| Formula | Space group | Method | Bulk modulus [GPa] |
|---|---|---|---|
| orthorhombic NaLuCl4 | Pbcn | DFT-r2SCAN | 19 |
| MgNiPd2 | P4/mmm | DFT-r2SCAN | 138 |
| ScPd4Sn | C2/m | DFT-r2SCAN | 147 |
| L12-ordered CoPt3 | - | r2SCAN+rVV10 | 255 |
| tetragonal HfCuGe | I4/mmm | DFT-r2SCAN | 148 |
| C2H6N4NaO4P | C2/c | r2SCAN+rVV10 | 28 |
| tetragonal Sr8BaLaZn2 | I4/mmm | MACE-MPA-0 (machine-learned potential) | 18 |
| Y4Rh9Ge5 | R-3m | DFT-r2SCAN | 166 |